First-principles data

compound	space group	method	result
Li2BaCaP2	P-3m1	DFT (PBEsol)	lowest Γ-point phonon frequency excluding acoustic modes (imaginary reported as negative) 81.03 cm-1
Pd6Cu2Au	Fmmm	DFT (r2SCAN)	color coordinate L* 85; CIE 1976 a* coordinate 0.00; b* (CIELAB color) 6; C*_ab 6
Sr2GaAl3	Pmm2	DFT (r2SCAN)	computed E_gap 0.00 eV
FeAu2	C2/m, No. 12	DFT (r2SCAN)	magnetic moment 0.00 μB/atom